Simulation summary

According to r2SCAN+rVV10, Zn$_{3}$PI$_{2}$Br (Pm, monoclinic) has a conventional cell volume (Z = 1) of 194.9 Å³ and a volume per atom of 27.84 Å³. At the r²SCAN level, niobium tungsten titanium carbide (Nb$_{2}$WTiC$_{4}$) (R3m, rhombohedral) shows a conventional cell volume (hexagonal axes, 24 atoms) of 257.7 Å³. According to r2SCAN+rVV10, thallium lanthanum selenide (TlLaSe$_{3}$) (P2$_{1}$/m, monoclinic) has a conventional cell volume (Z = 2) of 292.2 Å³. According to r2SCAN+D3, C$_{2}$H$_{5}$S$_{2}$Cl$_{9}$ (P1, triclinic) has a conventional cell volume (Z = 1) of 381.6 Å³. At the r²SCAN level, TlInS$_{2}$-III shows a conventional cell volume (Z = 2) of 193.3 Å³. At the r²SCAN level, WO(PO$_{4}$) (P4/n, tetragonal) shows a conventional cell volume (14 atoms) of 159.6 Å³. According to r2SCAN+U, chromium vanadium oxide (Cr$_{3}$V$_{5}$O$_{16}$) (P1, triclinic) has a conventional cell volume (24 atoms) of 239.5 Å³. According to HSE, the Ca-Rh-Ga compound CaRh$_{3}$Ga$_{2}$ (P6/mmm, hexagonal) has a conventional cell volume (Z = 1) of 102.7 Å³. At the SevenNet-0 (machine-learned potential) level, tetragonal rutile VO$_{2}$ (remark: doubtful: it relaxed to a cell whose proportions differ from the given one's by over 8%) shows a conventional cell volume (6 atoms) of 61.88 Å³. At the PET-OMat-S (machine-learned potential) level, silver copper tin sulfide (Ag$_{2}$CuSnS$_{4}$) (I$\bar{4}$2m, tetragonal) shows a conventional cell volume of 361.9 Å³ and a number of formula units Z of 2. At the SevenNet-l3i5 (machine-learned potential) level, GeSi$_{3}$O$_{8}$ (C2/m, monoclinic) shows a conventional cell volume (24 atoms) of 201.5 Å³ and a volume per atom of 8.394 Å³. At the GGA-PBEsol level, cesium sodium mercury arsenide (Cs$_{2}$Na$_{2}$HgAs$_{2}$) (R$\bar{3}$m, rhombohedral) shows a conventional cell volume (hexagonal axes, 21 atoms) of 780.1 Å³ and a volume per atom of 37.15 Å³.